First-principles data

Within HSE06@PBE, AlGaN2 (space group P3m1, No. 156) (uniaxially strained by +2.4% along [0001], zero transverse strain) is found to have a computed smallest direct gap of 3.914 eV.
the gallium orthotantalate(100) surface (space group C2/m, No. 12) (terminated by O over Ga, O and O, from the bulk band edges) was studied in HSE06, where its surface ionization energy equals 8.26 eV.
InSn3As (space group Pmn21, No. 31) was studied in r2SCAN+rVV10, where its net magnetic moment equals 0.00 μB per atom.
Within r2SCAN+rVV10, PdC8O2N2H10I2 (space group P-1, No. 2) is found to have an electrons per atom (filled shells, C 2p) of 2.7, a band centre from the valence band top (filled shells, C 2p) of -5.71 eV, an electrons per atom (filled shells, O 2p) of 4.1, a band centre from the valence band top (filled shells, O 2p) of -6.25 eV, an electrons per atom (filled shells, I 5p) of 5.4 and a band centre from the valence band top (filled shells, I 5p) of -1.16 eV.
La2MnAuN (space group P4/mmm, No. 123) was studied in r2SCAN, where its largest spin moment within a sphere equals 2.96 μB.
Within r2SCAN, Cu2NpSb2O4Se2 (space group C2/m, No. 12) is found to have an effective density of valence states at 300 K of 1.4e+20 per cm³, a distance to the next valence band of its spin of 0.47 eV and a distance to the valence top of the other spin of 0.01 eV.
BaHfSb2 (space group R-3m, No. 166) was studied in r2SCAN+rVV10, where its plasma frequency equals 2.18 eV, its rms Fermi velocity equals 5.79 ×10⁵ m/s, its resistivity times mean free path equals 60.9 ×10⁻¹⁶ Ω m², its lowest plasma frequency equals 1.95 eV, its highest plasma frequency equals 2.29 eV and its resistivity times mean free path along best axis equals 55.6 ×10⁻¹⁶ Ω m².
An Al dopant on a Mg site (Al_{Mg}) in stannite-type copper magnesium tin sulfide (at the allowed chemical potentials that minimize its formation energy) was studied in r2SCAN with HSE06 band edges (remark: further charges may be stable), where its formation energy with Fermi level at valence band top (charge +1) equals -0.32 eV.